Computed values

According to r2SCAN meta-GGA, Ho4PtAl in F-43m has a cell volume (96 atoms) of 2434 Å³ and a volume per atom of 25.35 Å³.
According to r2SCAN+rVV10, LiSbO₃ in R3̄ has a cell volume (hexagonal axes, Z = 6) of 334.2 Å³.
At the SOGGA11 level, hafnium manganese oxide (HfMn₅O₆) in P6̄ (remark: not the ground state) shows a cell volume of 147.3 Å³ and a number of atoms in the cell of 12.
At the PET-OMAD-S (machine-learned potential) level, C15 Pd₂Ca in Fd3̄m shows a cell volume of 440.0 Å³, a number of formula units Z of 8 and a volume per atom of 18.33 Å³.